Crystal; Symmetry; Functional; Result
monoclinic DCPA; #5; r2SCAN meta-GGA; "volume of the conventional unit cell 306.3 Å³; number of atoms in the cell 28; volume per atom 10.94 Å³"
cubic CoNi; #221; EAM (force field); "unit cell volume 22.12 Å³; number of formula units Z 1; volume per atom 11.06 Å³"
rhombohedral InGa4N3Sb2; #160; HSE06 hybrid DFT; "cell volume (hexagonal axes) 527.7 Å³; number of atoms in the cell 30; volume per atom 17.59 Å³"
orthorhombic Ba2AuAlGe2; #51; DFT (PBE); "conventional cell volume 347.0 Å³; number of formula units Z 2; volume per atom 28.92 Å³"
tetragonal Ga2AlBAs4; #111; GFN1-xTB (tight binding); "unit cell volume (Z = 1) 162.9 Å³; volume per atom 20.36 Å³"
trigonal ZrPtSe2Te2; #164; r²SCAN+D3(BJ); "volume of the unit cell 157.3 Å³; number of atoms in the cell 6"
tetragonal CrCoGa4; #123; r2SCAN meta-GGA; volume of the conventional unit cell (Z = 1) 89.94 Å³
Na2TlSbS3; P213; r²SCAN+rVV10; "cell volume (Z = 4) 688.8 Å³; volume per atom 24.60 Å³"
trigonal Sc2InN3; #164; PET-OMat-S (machine-learned potential); "cell volume 72.15 Å³; number of atoms in the cell 6; volume per atom 12.02 Å³"
trigonal LiLaSbH; #156; r2SCAN meta-GGA; "unit cell volume 77.60 Å³; number of atoms in the cell 4"
orthorhombic SnSi5; #44; GFN1-xTB (tight binding); unit cell volume (Z = 2) 279.2 Å³
tetragonal Hf2Pt12AlGa; #139; HISS; "volume of the unit cell 488.0 Å³; number of formula units Z 2; volume per atom 15.25 Å³"
antifluorite Li2S; Fm-3m; PBE+D3; conventional cell volume (Z = 4) 176.5 Å³
triclinic La16CuAu23Al7I; #1; r2SCAN meta-GGA; cell volume (48 atoms) 1166 Å³
trigonal BeZn5S4Te2; #156; PET-MAD-S 1.6 (machine-learned potential); "cell volume 257.8 Å³; number of atoms in the cell 12"
cubic barium boride; #221; BEEF-vdW; "volume of the unit cell 78.05 Å³; number of atoms in the cell 7; volume per atom 11.15 Å³"
Mn2FeNi9; P4/mmm; DFT (PBE); "unit cell volume 135.5 Å³; number of formula units Z 1; volume per atom 11.29 Å³"
cubic TiCoZn2; #225; r2SCAN meta-GGA; unit cell volume (Z = 4) 208.1 Å³
orthorhombic Ra2SO; #44; r²SCAN+D4; cell volume V (16 atoms) 475.7 Å³
trigonal InGa2As2Sb; #156; DFT (PBEsol); "unit cell volume (Z = 1) 162.4 Å³; volume per atom 27.07 Å³"
cubic aluminium nitride; #216; MACE-MPA-0 (machine-learned potential); "conventional cell volume 85.68 Å³; number of atoms in the cell 8"
L12 PtCu3; -; r2SCAN meta-GGA; "unit-cell volume (4 atoms) 49.92 Å³; volume per atom 12.48 Å³"
orthorhombic Ti5Ir6Al; #71; MACE-MPA-0 (machine-learned potential); unit cell volume (Z = 2) 354.3 Å³
hexagonal Cs2YAsSe; #187; PET-OMAD-S (machine-learned potential); unit-cell volume (5 atoms) 216.8 Å³
β-Na2CuP2O7; -; r2SCAN meta-GGA; "unit cell volume (48 atoms) 609.1 Å³; volume per atom 12.69 Å³"
cubic Sc3GaO; #221; HSE06 hybrid DFT; "volume of the unit cell 81.49 Å³; number of formula units Z 1; volume per atom 16.30 Å³"
Mg2SbAs3; Cmc21; HSE06 hybrid DFT; "unit-cell volume 660.4 Å³; number of formula units Z 4; volume per atom 27.52 Å³"
Al5Sn3; P4/mmm; r2SCAN meta-GGA; unit cell volume (8 atoms) 163.2 Å³
cubic SiNi3; #221; DFT (PBE); "unit cell volume 43.17 Å³; number of atoms in the cell 4"
HoPt3; Pm-3m; MS2; "unit-cell volume (4 atoms) 65.84 Å³; volume per atom 16.46 Å³"
CoGaGe; P4/nmm; r2SCAN meta-GGA; "cell volume (Z = 2) 85.19 Å³; volume per atom 14.20 Å³"
triclinic Li3AgCd2Ge2Se6Te2; #1; HSE06 hybrid DFT; "cell volume 425.0 Å³; number of formula units Z 1"